{"compound": "wurtzite gallium nitride", "space_group": "P6₃mc, hexagonal", "system": "Ga-site Cu", "method": "HSE06", "0–0 transition energy for electron capture starting from charge state 0 [eV]": 2.08, "lattice reorganization energy λ (e⁻ capture, initial q = 0) [eV]": 0.41, "mean phonon energy E_ph for capture of an electron by the 0 charge state [meV]": 67, "lower-bound Huang-Rhys factor for capture of an electron by the defect with charge 0": 6.1, "classical barrier for nonradiative electron capture in the 0 charge state [eV]": 1.70, "emission peak energy for radiative electron capture in charge state 0 [eV]": 1.67}
{"compound": "C10H10N2S6Zn", "space_group": "C2/c", "system": "Zn vacancy", "method": "r2SCAN+rVV10 with HSE06 band edges", "remark": "further charges may be stable", "ZPL position for hole capture by a center of charge -1 [eV]": 2.82}
{"compound": "SrAl₂Se₄", "space_group": "Cccm, orthorhombic", "system": "Al-site Fe", "method": "r2SCAN+rVV10 with HSE06 band edges", "ZPL position for hole capture by a center of charge -1 [eV]": 2.05, "Franck-Condon shift d_FC for capture of a hole by a center of charge -1 [eV]": 0.35, "mean phonon energy of the q → q + 1 hole-capture transition with q = -1 [meV]": 28, "lower bound on the Huang–Rhys factor S for hole capture in charge state -1": 12.6, "classical barrier height E_b for nonradiative h⁺ capture at q = -1 [eV]": 2.04, "luminescence peak if a centre of charge -1 captures a hole radiatively [eV]": 1.70}
{"compound": "AgMoO2(PO4)", "space_group": "P21/c", "system": "Sr on Ag's site, site 4e at 0.08 0.21 0.13", "method": "r2SCAN with HSE06 band edges", "remark": "further charges may be stable", "ZPL position for hole capture by a center of charge 0 [eV]": 2.43, "Franck-Condon shift d_FC for capture of a hole by a center of charge 0 [eV]": 0.68, "mean phonon energy of the q → q + 1 hole-capture transition with q = 0 [meV]": 86, "classical barrier height E_b for nonradiative h⁺ capture at q = 0 [eV]": 1.12, "luminescence peak if a centre of charge 0 captures a hole radiatively [eV]": 1.75, "PL FWHM (300 K, hole capture, initial charge 0) [eV]": 0.59}
{"compound": "rock-salt SrTe", "space_group": "Fm-3m", "system": "Te vacancy", "method": "r2SCAN+rVV10 with HSE06 band edges", "remark": "further charges may be stable", "0–0 transition energy for electron capture starting from charge state +2 [eV]": 1.43, "lattice reorganization energy λ (e⁻ capture, initial q = +2) [eV]": 0.40, "mean phonon energy E_ph for capture of an electron by the +2 charge state [meV]": 14, "lower-bound Huang-Rhys factor for capture of an electron by the defect with charge +2": 28.5, "classical barrier for nonradiative electron capture in the +2 charge state [eV]": 0.67, "emission peak energy for radiative electron capture in charge state +2 [eV]": 1.03}
{"compound": "Ta₂Pt₃Se₈", "space_group": "Pbam, orthorhombic", "system": "Ta antisite on the Pt site, site 2a: 0 0 0", "method": "r2SCAN with HSE06 band edges", "0–0 transition energy for electron capture starting from charge state +2 [eV]": 0.61, "lattice reorganization energy λ (e⁻ capture, initial q = +2) [eV]": 0.07, "emission peak energy for radiative electron capture in charge state +2 [eV]": 0.54, "emission FWHM at 300 K for electron capture in charge state +2 [eV]": 0.14}
{"compound": "LiNb₆Cl₁₉", "space_group": "Pmma, orthorhombic", "system": "Nb vacancy, Wyckoff position 4j (0.19, 0.5, 0.28)", "method": "r2SCAN+rVV10 with HSE06 band edges", "remark": "further charges may be stable", "ZPL position for hole capture by a center of charge -1 [eV]": 1.09, "Franck-Condon shift d_FC for capture of a hole by a center of charge -1 [eV]": 0.13, "mean phonon energy of the q → q + 1 hole-capture transition with q = -1 [meV]": 33, "lower bound on the Huang–Rhys factor S for hole capture in charge state -1": 4.1, "classical barrier height E_b for nonradiative h⁺ capture at q = -1 [eV]": 1.70, "luminescence peak if a centre of charge -1 captures a hole radiatively [eV]": 0.96}
{"compound": "MgMoO₄·H₂O", "space_group": "P1̄, triclinic", "system": "Mg-site Al", "method": "r2SCAN with HSE06 band edges", "remark": "further charges may be stable", "ZPL position for hole capture by a center of charge 0 [eV]": 4.87, "Franck-Condon shift d_FC for capture of a hole by a center of charge 0 [eV]": 0.49, "mean phonon energy of the q → q + 1 hole-capture transition with q = 0 [meV]": 106, "lower bound on the Huang–Rhys factor S for hole capture in charge state 0": 4.7, "classical barrier height E_b for nonradiative h⁺ capture at q = 0 [eV]": 9.71, "luminescence peak if a centre of charge 0 captures a hole radiatively [eV]": 4.38}
{"compound": "strontium zirconate (SrZrO₃)", "space_group": "Pnma, orthorhombic", "system": "Zr-site Nb", "method": "DD-RSH-CAM", "ZPL position for hole capture by a center of charge 0 [eV]": 4.86, "Franck-Condon shift d_FC for capture of a hole by a center of charge 0 [eV]": 1.11, "mean phonon energy of the q → q + 1 hole-capture transition with q = 0 [meV]": 87, "lower bound on the Huang–Rhys factor S for hole capture in charge state 0": 12.7, "classical barrier height E_b for nonradiative h⁺ capture at q = 0 [eV]": 3.16, "luminescence peak if a centre of charge 0 captures a hole radiatively [eV]": 3.75}
{"compound": "ZnWO₃F₂", "space_group": "Cmcm, orthorhombic", "system": "F vacancy", "method": "r2SCAN with HSE06 band edges", "remark": "further charges may be stable", "ZPL position for hole capture by a center of charge 0 [eV]": 4.43, "Franck-Condon shift d_FC for capture of a hole by a center of charge 0 [eV]": 1.03, "mean phonon energy of the q → q + 1 hole-capture transition with q = 0 [meV]": 88, "classical barrier height E_b for nonradiative h⁺ capture at q = 0 [eV]": 2.80, "luminescence peak if a centre of charge 0 captures a hole radiatively [eV]": 3.40, "PL FWHM (300 K, hole capture, initial charge 0) [eV]": 0.73}
{"compound": "NiAs-type barium oxide", "system": "Ba vacancy", "method": "r2SCAN with HSE06 band edges", "0–0 transition energy for electron capture starting from charge state -1 [eV]": 3.09, "lattice reorganization energy λ (e⁻ capture, initial q = -1) [eV]": 0.64, "mean phonon energy E_ph for capture of an electron by the -1 charge state [meV]": 34, "lower-bound Huang-Rhys factor for capture of an electron by the defect with charge -1": 18.9, "classical barrier for nonradiative electron capture in the -1 charge state [eV]": 2.34, "emission peak energy for radiative electron capture in charge state -1 [eV]": 2.45}
{"compound": "Hf₂TiS₆", "space_group": "C2/m, monoclinic", "system": "S-site Cl, Wyckoff position 4i (0.37, 0, 0.98)", "method": "r2SCAN+rVV10 with HSE06 band edges", "remark": "further charges may be stable", "ZPL position for hole capture by a center of charge 0 [eV]": 1.04}